Calculated properties

DFT (PBEsol) run on La3Pb2Ga (P-3m1) finished: unit cell volume = 176.7 Å³, number of formula units Z = 1, volume per atom = 29.46 Å³
r2SCAN meta-GGA run on Sc11Pt4Al9 (Cmmm) finished: unit cell volume (Z = 2) = 911.5 Å³
DFT (PBEsol) run on TiCrN2 (P-3m1) finished: unit cell volume (12 atoms) = 106.6 Å³, volume per atom = 8.885 Å³
HSE06 hybrid DFT run on Nb4Ru5Pt (C2/m) finished: unit cell volume (Z = 2) = 306.1 Å³
PET-OMAD-S (machine-learned potential) run on Ti3CN2 (P-3m1) finished: unit cell volume (6 atoms) = 56.81 Å³, volume per atom = 9.468 Å³
DFT-LDA run on AlIn3N4 (Pm-3m) finished: unit cell volume = 92.33 Å³, number of atoms in the cell = 8, volume per atom = 11.54 Å³
HSE06 hybrid DFT run on Ba16Hf3ZrTi12O48 (I4mm) finished: unit cell volume = 2114 Å³, number of atoms in the cell = 160, volume per atom = 13.21 Å³
r2SCAN meta-GGA run on Pd3AuSb8 (R-3) finished: unit cell volume (hexagonal axes) = 851.2 Å³, number of formula units Z = 3
r2SCAN+SOC run on Ba2Sr2Ca4Si3Ge (I4mm) finished: unit cell volume = 784.4 Å³, number of atoms in the cell = 24, volume per atom = 32.68 Å³
PET-OMat-S (machine-learned potential) run on La4CdNiO4 (Cmmm) finished: unit cell volume (Z = 2) = 440.6 Å³
r2SCAN meta-GGA run on Rb2BaCd2O4 (C2/m) finished: unit cell volume = 381.3 Å³, number of atoms in the cell = 18, volume per atom = 21.18 Å³
r2SCAN meta-GGA run on Ta6MoFe (I4/mmm) finished: unit cell volume (16 atoms) = 268.8 Å³